DFT results

Task: estimate the r2SCAN+rVV10 result for orthorhombic GeS$_2$ (at 300 K).
Answer: lattice thermal conductivity κ$_L$ of an individual 100 nm crystallite along the a axis 1.2 W/m·K, grain-interior phonon thermal conductivity parallel to b at 100 nm grain size 0.87 W/m·K and lattice thermal conductivity along the c axis within a single 100 nm grain 0.46 W/m·K